First-principles data

Formula & Space group & Theory & Unit cell volume (88 atoms) [Å³] \\
\hline
La$_2$Zr$_2$S$_7$ & Fd-3m & r²SCAN & 2196 \\